Simulation summary

Q: What does LAK give for ZnK4P2 (space group R-3m, No. 166)?
A: The calculated Eg,dir − Eg (LAK) is 0.07 eV.

Q: What does LAK give for MnMg2SbN (space group P4/mmm, No. 123)?
A: The calculated Eg,dir − Eg (LAK) is 0.35 eV.